Computed values

Q: What does r2SCAN meta-GGA give for Rh3Mg2Ga (space group P4/mmm)?
A: The volume of the conventional unit cell is 85.63 Å³ and the number of atoms in the cell is 6.

Task: estimate the r2SCAN meta-GGA result for CaHfF6 (space group C2/m).
Answer: volume of the conventional unit cell (Z = 2) 307.7 Å³ and volume per atom 19.23 Å³

Task: estimate the r2SCAN meta-GGA result for VCo2 (space group Immm) (remark: doubtful).
Answer: unit cell volume (6 atoms) 68.63 Å³

Q: What does DFT (PBE) give for K3NaAu8 (space group P3m1)?
A: The unit cell volume is 275.8 Å³ and the number of formula units Z is 1.